Y₃Cu₄Ge₄ (yttrium copper germanide) (Immm) was studied in hybrid DFT (HSE06), where its theoretical band gap equals 0.00 eV.
CsAu₂F₇ (cesium gold fluoride) (C2/c) was studied in HISS+SOC, where its theoretical band gap equals 5.17 eV.
Cu₂C₃S₃ (P1̄) (at 12 GPa) was studied in DFT (r2SCAN), where its theoretical band gap equals 0.00 eV.
PtRhF₆ (platinum rhodium fluoride) (C2) was studied in hybrid DFT (HSE06), where its theoretical band gap equals 2.20 eV.
ScPS₄ (P1̄) was studied in evGW0, where its theoretical band gap equals 3.61 eV.
The (101) face of Mg-Sc-Al compound MgSc₄Al₅ (P4/mmm) (slab thickness = 9.3 Å) was studied in HSEsol, where its theoretical band gap equals 0.00 eV.
Within hybrid DFT (HSE06), the (010) surface of Ca2PF (Pmmn) (8.5 Å film) is found to have a theoretical band gap of 0.78 eV.
LaRh2PdB (P4/mmm) was studied in DFT-PBEsol, where its theoretical band gap equals 0.00 eV.
Sc₃AlO (scandium aluminum oxide) (Cmmm) was studied in optB86b-vdW, where its theoretical band gap equals 0.00 eV.
C24F16N2 (P21/c) was studied in DD-r2SCANH, where its theoretical band gap equals 3.76 eV.
CuFeSe₂ (copper iron selenide) (P1) was studied in hybrid DFT (HSE06), where its theoretical band gap equals 1.13 eV.
H₄CoNBr₃ (P6₃) was studied in r2SCAN-L, where its theoretical band gap equals 0.45 eV.